First-principles data

Formula	Case	Theory	Remark	Unpaired electrons (charge +2)	Unpaired electrons (charge +1)	Unpaired electrons (charge 0)
karrooite (magnesium dititanate)	point defect v_O, Wyckoff position 8f (0, 0.05, 0.11)	r²SCAN with HSE06 band edges	further charges may be stable	0.00	1	0.00